1. hexagonal Na<sub>6</sub>ZnO<sub>4</sub> (P6<sub>3</sub>mc): DFT (r2SCAN) average Bader volume of Na 8.8 Å^3, average Bader volume of Zn 10.6 Å^3, average Bader volume of O 19.8 Å^3
2. orthorhombic La<sub>4</sub>CuSn<sub>8</sub> (Pmm2): DFT (r2SCAN) computed band gap in the presence of spin-orbit coupling 0.00 eV